DFT results

Within r2SCAN meta-GGA, orthorhombic Au₂PtCa₅ (Pbam) is found to have a magnetic moment per atom of 0.00 μB per atom.

orthorhombic FeNdO₃ was studied in HSE06 hybrid DFT (remark: 4f moments left out), where its magnetic moment per atom equals 0.00 μB per atom.

Within r2SCAN meta-GGA, monoclinic LaCO (C2/m) is found to have a magnetic moment per atom of 0.00 μB per atom.

Within r2SCAN+U, AgCu2F5 (P21/m) is found to have a magnetic moment per atom of 0.00 μB per atom.

Within r2SCAN meta-GGA, orthorhombic PtSrO₃ (Cmcm) is found to have a magnetic moment per atom of 0.00 μB per atom.

Within r2SCAN+rVV10, HfZnP (R-3m) is found to have a magnetic moment per atom of 0.00 μB per atom.

triclinic MnAgS₂ (P1̄) was studied in r2SCAN meta-GGA, where its magnetic moment per atom equals 0.00 μB per atom.

hexagonal NbK₂H₆ (P6̄2m) was studied in r2SCAN meta-GGA, where its magnetic moment per atom equals 0.00 μB per atom.

monoclinic MoTl₂RbCl₈ (P2/m) was studied in r2SCAN+U+rVV10, where its magnetic moment per atom equals 0.00 μB per atom.

orthorhombic Fe₄Te₃Se (Cmm2) was studied in r2SCAN+rVV10, where its magnetic moment per atom equals 0.00 μB per atom.

tetragonal AlNbMn₂ (P4/mmm) was studied in r2SCAN meta-GGA, where its magnetic moment per atom equals 1.08 μB per atom.

Within r2SCAN+rVV10, Ce4OsGa (C2/c) (remark: the magnetic order is undecided) is found to have a magnetic moment per atom of 0.26 μB per atom.